First-principles data

Within optB86b-vdW, Ni2Mo3O8 (P63mc) is found to have a ΔH_f of -1.68 eV atom⁻¹.
Within r2SCAN with HSE06 band edges, Sn vacancy in Mg2SnGeN4 (Pmn21) (remark: further charges may be stable) is found to have a ZPL energy for hole capture by the +1 charge state of 1.51 eV, a relaxation energy for hole capture in charge state +1 of 0.88 eV, an average vibrational quantum for hole capture by a center of charge +1 of 43 meV, a Huang–Rhys factor (lower bound) for hole capture in the +1 charge state of 20.4, a classical hole capture barrier (q = +1) of 0.11 eV and an E_em (radiative h⁺ capture, initial charge +1) of 0.63 eV.
Ga2TeS (P-3m1) was studied in HSE06+D3, where its theoretical minimum direct band gap equals 1.523 eV.
LuMoO4F (P-1) was studied in PET-MAD-S 1.6 (machine-learned potential), where its lowest optical phonon frequency at Γ (imaginary shown as negative) equals 59.48 cm⁻¹.
Within r2SCAN meta-GGA, Hg2Zn2SeTe3 (P3m1) is found to have a volume of 30.6 Å3/atom.
Within DFT (PBEsol), NiAl (Amm2) (using the AgAl cell parameters) is found to have a mean density of states in a window of roughly ±0.2 eV centred on E_F of 0.605 states/eV per atom.
Within r2SCAN+rVV10, TiSiOF6 (P-1) is found to have a magnetic moment per atom of 0.00 μ_B/atom.
WFeB2 (Pnma) was studied in r2SCAN meta-GGA, where its unit-cell parameter a equals 5.215 Å, its unit-cell parameter b equals 3.188 Å, its cell parameter along the c axis equals 8.787 Å, its D_calc equals 11.88 g cm⁻³, its average distance from each atom to its closest neighbor equals 1.972 Å and its minimum distance from Fe to its nearest neighbors equals 2.013 Å.